{"formula": "Na2PoCl6", "sg": "No. 58", "xc": "r2SCAN+rVV10", "mean Bader basin volume (Na) [Å³]": 9.1, "mean Bader basin volume (Po) [Å³]": 18.5, "mean Bader basin volume (Cl) [Å³]": 34.3}
{"formula": "Cu6WSiS8", "sg": "No. 186", "case": "at 600 K", "xc": "DFT-r2SCAN", "frequency below which heat is carried (50%) [cm-1]": 34, "frequency below which heat is carried (90%) [cm-1]": 52}
{"formula": "Zr2FePdSb2", "sg": "No. 122", "xc": "DFT-r2SCAN", "rms displacement along one axis at 298 K (Zr) [Å]": 0.066, "rms displacement along one axis at 298 K (Fe) [Å]": 0.066, "rms displacement along one axis at 298 K (Pd) [Å]": 0.067, "rms displacement along one axis at 298 K (Sb) [Å]": 0.065}
{"formula": "PbN3Cl", "sg": "No. 11", "case": "+1.6% uniaxial strain along [001]", "xc": "DFT-r2SCAN", "energy relative to the unstrained cell [meV/atom]": 0.466, "uniaxial stress, positive in tension [GPa]": 0.535}
{"formula": "TlSmS2", "sg": "R-3m", "case": "holes", "xc": "r2SCAN + spin-orbit coupling", "Seebeck coefficient at 600 K (doping 1e+18 per cm³) [μV/K]": 461, "Seebeck coefficient at 600 K (doping 1e+19 per cm³) [μV/K]": 267, "Seebeck coefficient at 600 K (doping 1e+20 per cm³) [μV/K]": 106}
{"formula": "Ca2NiCuP2", "sg": "No. 187", "xc": "DFT-r2SCAN", "elastic constant (C11) [GPa]": 194, "elastic constant (C12) [GPa]": 74.6, "elastic constant (C13) [GPa]": 40.2, "elastic constant (C33) [GPa]": 121, "elastic constant (C44) [GPa]": 42.7}
{"formula": "Mn3Pd7", "sg": "No. 12", "case": "(001) surface plane, terminated by Mn over Pd and Pd", "xc": "DFT-r2SCAN", "work function [eV]": 4.23}
{"formula": "Au2AlSn", "sg": "No. 11", "xc": "DFT-r2SCAN", "electrons per atom (filled shells, Au 5d)": 9.6, "band centre from the Fermi level (filled shells, Au 5d) [eV]": -5.48, "electrons per atom (filled shells, Al 3p)": 2.2, "band centre from the Fermi level (filled shells, Al 3p) [eV]": -4.52, "electrons per atom (filled shells, Sn 5s)": 1.7, "band centre from the Fermi level (filled shells, Sn 5s) [eV]": -6.83}
{"formula": "C5H12ClN", "sg": "No. 14", "xc": "r2SCAN+rVV10 shifted to the HSE06 gap", "refractive index at long wavelengths": 1.64, "electronic permittivity": 2.69, "refractive index at 589 nm": 1.67, "birefringence at long wavelengths": 0.094, "birefringence at 589 nm": 0.121, "Abbe number": 31}
{"formula": "stibnite Sb2S3", "sg": "Pnma", "case": "Cl on S's site, site 4c at 0.38 0.25 0.56, in the growth that favours it most", "xc": "r2SCAN+rVV10 with HSE06 band edges", "formation energy with Fermi level at valence band top (charge +1) [eV]": -0.82, "formation energy with Fermi level at valence band top (charge 0) [eV]": 0.91, "formation energy with Fermi level at valence band top (charge -1) [eV]": 2.00}
{"formula": "Te0.42Ge0.29As0.21Se0.08 glass", "xc": "r2SCAN+rVV10", "remark": "a learned potential made the glass", "density [g/cm³]": 5.14}
{"formula": "Na2MgZnF6", "sg": "No. 146", "xc": "DFT-PBEsol", "volume [Å³ per atom]": 12.1}
{"formula": "La2CrGa6", "sg": "Fm-3m", "xc": "DFT-r2SCAN", "elastic constant (C11) [GPa]": 159, "elastic constant (C12) [GPa]": 27.0, "elastic constant (C44) [GPa]": 31.4}
{"formula": "PdAg2S", "sg": "No. 63", "xc": "r2SCAN + spin-orbit coupling", "remark": "The undoped crystal's own electrons and holes change the coefficient by 10 μV/K or more up to 10²¹ per cm³ at 300 K, up to 10²¹ at 600 K and up to 10²¹ at 900 K, and the second set's often at heavier doping and lower temperature too. Those values, of which some even have their sign reversed, hang on the overlap, and on giving electrons and holes the same relaxation time. r2SCAN can close a real gap. HSE06 gives these bands no gap", "undoped Seebeck coefficient (a, 300 K) [μV/K]": -4, "undoped Seebeck coefficient (a, 600 K) [μV/K]": -14, "undoped Seebeck coefficient (a, 900 K) [μV/K]": -34, "undoped Seebeck coefficient (b, 300 K) [μV/K]": -2, "undoped Seebeck coefficient (b, 600 K) [μV/K]": -6, "undoped Seebeck coefficient (b, 900 K) [μV/K]": -11}
{"formula": "Hf3SnO8", "sg": "No. 3", "case": "hafnium vacancy defect (v_Hf), site 1a at 0 0 0", "xc": "r2SCAN with HSE06 band edges", "emission width at 300 K (electron capture at charge -3) [eV]": 0.76}
{"formula": "Ta3W2Mo4", "sg": "No. 139", "xc": "r2SCAN+rVV10", "bulk modulus [GPa]": 268}
{"formula": "TiCuZnAl", "sg": "No. 47", "xc": "PBEsol+DMFT", "computed band gap [eV]": 0.00}
{"formula": "CrAl3", "sg": "No. 139", "xc": "DFT-HSE06", "remark": "not the ground state", "density of states within about 0.2 eV of the Fermi level [states/eV per atom]": 0.270, "spin polarisation near the Fermi level [%]": -21.17, "largest spin moment on one atom [μB]": 3.287}
{"formula": "KNaCdO2", "sg": "No. 12", "case": "on the lattice of RbNaCdO2", "xc": "DFT-HSE06", "lowest optical phonon at the zone centre (negative if imaginary) [cm⁻¹]": 43.65}
{"formula": "Ni3Bi4", "sg": "No. 12", "xc": "DFT-r2SCAN", "colour CIELAB (L*)": 82, "colour CIELAB (a*)": 2, "colour CIELAB (b*)": 3, "colour CIELAB (C*)": 4}
{"formula": "KOsF8", "sg": "P4/nmm", "xc": "DFT-r2SCAN", "Neel temperature [K]": 5.4, "mean field temperature [K]": 12, "Curie Weiss temperature [K]": -9.1, "magnon bandwidth [meV]": 6.8, "fastest magnon speed [km/s]": 4.1, "slowest magnon speed [km/s]": 1.2}
{"formula": "ordered Mg0.5Zn0.5Te", "sg": "No. 115", "case": "substitutional fluorine on the tellurium site (F_Te)", "xc": "r2SCAN+rVV10 with HSE06 band edges", "transition level above valence band (+1/-1) [eV]": 1.74, "transition level below conduction band (+1/-1) [eV]": 0.80}
{"formula": "Ru5IrGa6", "sg": "No. 71", "xc": "DFT-r2SCAN", "colour CIELAB (L*)": 65, "colour CIELAB (a*)": -6, "colour CIELAB (b*)": -12, "colour CIELAB (C*)": 13}
{"formula": "BaNiAtO6", "sg": "No. 5", "xc": "r2SCAN+U", "electron mass (at 23° from [101]) [m_e]": 1.8, "electron mass (along b) [m_e]": 4.3, "electron mass (at 18° from [10−1]) [m_e]": 8.1}